Calculated properties

When Mo3NaSe3 (P6_3/m, No. 176) is calculated with r²SCAN+rVV10, the Debye average elastic wave velocity (vm) is 1.92 km/s, the highest acoustic velocity v_max over all propagation directions is 6.69 km/s, the minimum sound velocity over all directions is 1.39 km/s, the characteristic acoustic impedance of the polycrystalline material is 22.4 MRayl and the Cahill minimum thermal conductivity κ_min at 300 K is 0.53 W/(m K).